Computed values

Task: estimate the r2SCAN result for luzonite-type Ga3InP4 (remark: doubtful).
Answer: average κL at 300 K 62.73 W/m-K and κl,avg (300 K, no isotope scattering) 65.67 W/m-K